At the r²SCAN level, EuMnOsP2 [No. 119] shows a magnetic moment of 0.00 μB per atom.
According to r2SCAN+U+rVV10, PbCu2MnCl8 [P-1] has a magnetic moment of 0.25 μB per atom.
According to r2SCAN+rVV10, kawazulite (Bi2SeTe2) has a magnetic moment of 0.00 μB per atom.
At the r²SCAN level, Ag14AlCo [No. 65] shows a magnetic moment of 0.13 μB per atom.
According to r2SCAN+rVV10, CuRbSe [No. 187] has a magnetic moment of 0.00 μB per atom.
According to r²SCAN, dicobalt arsenide [No. 38] has a magnetic moment of 0.00 μB per atom.
According to r²SCAN, Sn4Sr2Y3 [No. 14] has a magnetic moment of 0.10 μB per atom.
According to r²SCAN, Li3SrPd [P-1] has a magnetic moment of 0.00 μB per atom.